HfCrB4 in No. 55 by DFT (r2SCAN) → E_hull 24 meV atom⁻¹, cohesive energy 6.46 eV per atom, DOS at E_F 0.27 per eV per atom, bare Sommerfeld coefficient 3.84 mJ/(mol K²), ρ 8.52 g/cm³, energy of formation including the spin-orbit interaction -0.685 eV per atom
Y4NiB14 in P4/mnc by DFT (r2SCAN) → E_hull 0.0 meV atom⁻¹, cohesive energy 6.35 eV per atom, DOS at E_F 0.13 per eV per atom, bare Sommerfeld coefficient 5.9 mJ/(mol K²), ρ 4.80 g/cm³
ZrRhPdGa in No. 119 by DFT (r2SCAN) → E_hull 40 meV atom⁻¹, cohesive energy 5.35 eV per atom, DOS at E_F 0.15 per eV per atom, bare Sommerfeld coefficient 1.36 mJ/(mol K²), ρ 9.69 g/cm³
NaZn4Sb3 in No. 194 by DFT (r2SCAN) → E_hull 10 meV atom⁻¹, cohesive energy 2.01 eV per atom, DOS at E_F 0.04 per eV per atom, bare Sommerfeld coefficient 0.80 mJ/(mol K²), ρ 5.44 g/cm³, energy of formation including the spin-orbit interaction -0.190 eV per atom
Ge9Sb29Te62 glass by r²SCAN+rVV10 (remark: a learned potential made the glass) → vibrational contribution to the entropy at 300 K 6.00 k_B per atom, phonon zero-point energy 17.5 meV atom⁻¹
Y2CuAu4Ga3 in No. 115 by DFT (r2SCAN) → E_hull 54 meV atom⁻¹, cohesive energy 4.02 eV per atom, DOS at E_F 0.50 per eV per atom, bare Sommerfeld coefficient 11.7 mJ/(mol K²), ρ 10.65 g/cm³, energy of formation including the spin-orbit interaction -0.614 eV per atom
PdCu4Zn in No. 12 by DFT (r2SCAN) → E_hull 58 meV atom⁻¹, cohesive energy 3.67 eV per atom, DOS at E_F 0.25 per eV per atom, bare Sommerfeld coefficient 3.54 mJ/(mol K²), ρ 9.54 g/cm³
Mg3Co2Ga3 in No. 62 by DFT (r2SCAN) → E_hull 63 meV atom⁻¹, cohesive energy 3.02 eV per atom, DOS at E_F 0.39 per eV per atom, bare Sommerfeld coefficient 7.28 mJ/(mol K²), ρ 5.01 g/cm³
Ti0.55Hf0.27Al0.18O1.91 glass by r²SCAN+rVV10 (remark: a learned potential made the glass) → vibrational contribution to the entropy at 300 K 2.06 k_B per atom, phonon zero-point energy 75.9 meV atom⁻¹
CrIr5 in P-62m by PBEsol+DMFT → electronic heat capacity coefficient 10.674 mJ/(mol K²)
WTiSe3Te in P3m1 by PBEsol+DMFT → electronic heat capacity coefficient 5.934 mJ/(mol K²)
YAgO3 in No. 57 by DFT (r2SCAN) → isochoric molar heat capacity at 50 K 17.5 J/(mol K), isochoric molar heat capacity at 100 K 45.0 J/(mol K), isochoric molar heat capacity at 200 K 81.0 J/(mol K), isochoric molar heat capacity at 298 K 99.0 J/(mol K), isochoric molar heat capacity at 600 K 117.0 J/(mol K), isochoric molar heat capacity at 1000 K 122.0 J/(mol K)
Ir2Sn3 in No. 194 by r²SCAN, harmonic, at constant volume → C_v (r2SCAN, harmonic, T = 298 K) 120.5 J/(mol K)
Y3InN in Pm-3m by r²SCAN, harmonic → ω_upper/ω_lower of the lowest phonon gap (r2SCAN, 1 if none) 1.43, zero-point energy E_ZP from r2SCAN phonons 35.0 meV atom⁻¹, vibrational entropy S_vib at 298 K (r2SCAN) 162.5 J/(mol K)
AgGaSe2 in P42/m by DFT (r2SCAN) → entropy at 298.15 K 170.92 J/(mol K) [experimental value: AgGaSe2 (I-42d): standard entropy = 159.6 J/(mol K) (298 K, EMF)]
Cu5Si2 in C2/m by PET-MAD, harmonic, at constant volume, on a structure that the potential relaxed and DFT didn't → harmonic vibrational heat capacity at T = 298 K using a machine-learning force field (MLFF) 161.0 J/(mol K)
BaZn2As2 in Fddd by r²SCAN+rVV10 → S_vib(50 K) 30.5 J/(mol K), S_vib(100 K) 81.0 J/(mol K), S_vib(200 K) 154.0 J/(mol K), S_vib(298 K) 201.0 J/(mol K), S_vib(600 K) 286.0 J/(mol K), S_vib(1000 K) 349.5 J/(mol K)
SrMg2Pt in No. 63 by DFT (r2SCAN) → E_hull 0.0 meV atom⁻¹, cohesive energy 3.37 eV per atom, DOS at E_F 0.54 per eV per atom, bare Sommerfeld coefficient 5.08 mJ/(mol K²), ρ 5.52 g/cm³, energy of formation including the spin-orbit interaction -0.624 eV per atom
Ni7Ga2Ge2 in No. 187 by DFT (r2SCAN) → E_hull 50 meV atom⁻¹, cohesive energy 4.44 eV per atom, DOS at E_F 0.39 per eV per atom, bare Sommerfeld coefficient 10.1 mJ/(mol K²), ρ 8.68 g/cm³
PSe in No. 14 by r²SCAN+rVV10 → isochoric molar heat capacity at 50 K 15.2 J/(mol K), isochoric molar heat capacity at 100 K 26.2 J/(mol K), isochoric molar heat capacity at 200 K 39.4 J/(mol K), isochoric molar heat capacity at 298 K 44.4 J/(mol K), isochoric molar heat capacity at 600 K 48.4 J/(mol K), isochoric molar heat capacity at 1000 K 49.4 J/(mol K)
ZrRhP in No. 62 by DFT (r2SCAN) → isochoric molar heat capacity at 50 K 12.9 J/(mol K), isochoric molar heat capacity at 100 K 37.5 J/(mol K), isochoric molar heat capacity at 200 K 60.3 J/(mol K), isochoric molar heat capacity at 298 K 67.5 J/(mol K), isochoric molar heat capacity at 600 K 72.9 J/(mol K), isochoric molar heat capacity at 1000 K 74.1 J/(mol K)
CuRuO3 in No. 204 by r²SCAN+U → E_hull 89 meV atom⁻¹, DOS at E_F 0.26 per eV per atom, bare Sommerfeld coefficient 3.00 mJ/(mol K²), ρ 7.00 g/cm³
Ni2GeO4 in No. 227 by r²SCAN+U → equilibrium volume at 300 K 10.09 Å³ per atom, theoretical density at a temperature of 300 K 5.97 g/cm³, static bulk modulus 208 GPa, K(T = 0 K) 202 GPa, K(T = 300 K) 200 GPa, heat capacity C_p at 300 K 130.9 J/(mol K) [experimental value: bulk modulus = 203 GPa]
HfNi2Ga in Fm-3m, (110) surface, 4.2 Å film by PBEsol+DMFT → electronic heat capacity coefficient 13.048 mJ/(mol K²)